Calculated properties

When D022 VPt$_{3}$ is calculated with WC, the density of states within about 0.2 eV of the Fermi level is 0.929 states/eV per atom, the mean Fermi velocity is 3.102 10⁵ m/s, the spin polarisation near the Fermi level is 27.07 % and the largest spin moment on one atom is 0.504 μB. When VPt3 (phase not stated) is measured, the ordered moment is 1 μB (for V, 1.7 K, atomically ordered). When TiAlCr$_{2}$N$_{4}$ (space group No. 25) (at 4.5 GPa) is calculated with DFT (r2SCAN), the density of states within about 0.2 eV of the Fermi level is 0.156 states/eV per atom, the spin polarisation near the Fermi level is -61.97 % and the largest spin moment on one atom is 2.683 μB. We ran DFT (r2SCAN) on Nb$_{4}$TiMo (space group No. 164) and found that its density of states within about 0.2 eV of the Fermi level is 1.230 states/eV per atom, its Drude plasma energy (mean over directions) is 6.143 eV, its Drude plasma energy (in the basal plane) is 6.111 eV, its Drude plasma energy (along c) is 6.206 eV, its resistivity times mean free path, ρλ (mean over directions) is 6.349 10⁻¹⁶ Ω m² and its resistivity times mean free path, ρλ (in the basal plane) is 6.418 10⁻¹⁶ Ω m². We ran r2SCAN+SOC on SrPdP (space group No. 194) and found that its density of states within about 0.2 eV of the Fermi level is 0.533 states/eV per atom. We ran DFT (r2SCAN) on Hf$_{3}$WC$_{4}$ (space group No. 221) and found that its density of states within about 0.2 eV of the Fermi level is 0.277 states/eV per atom, its shear modulus (Hill average) is 203.1 GPa, its Young's modulus (Hill average) is 492.2 GPa, its elastic constant C11 is 575.0 GPa, its elastic constant C12 is 139.3 GPa and its elastic constant C44 is 193.8 GPa. We ran r2SCAN+rVV10 on VWS2Se2 (space group Cm) (on the lattice of MoWS2Se2) and found that its density of states within about 0.2 eV of the Fermi level is 0.471 states/eV per atom. When Ni$_{6}$SiAs (space group No. 123) (on the lattice of Ni6SiSb) is calculated with HISS (remark: doubtful: the average over energy may be far from the value at the Fermi level itself, and can even change the other way), the density of states within about 0.2 eV of the Fermi level is 0.296 states/eV per atom. We ran vdW-DF-C09 on Ag$_{2}$CuAu$_{2}$ (space group No. 107) (remark: doubtful) and found that its density of states within about 0.2 eV of the Fermi level is 0.255 states/eV per atom. When Zr$_{2}$V$_{3}$Al (space group No. 166) is calculated with r2SCAN+SOC, the density of states within about 0.2 eV of the Fermi level is 1.668 states/eV per atom. We ran HSE06+D3(BJ) on Ag2S3 (space group R-3m) and found that its density of states within about 0.2 eV of the Fermi level is 0.282 states/eV per atom.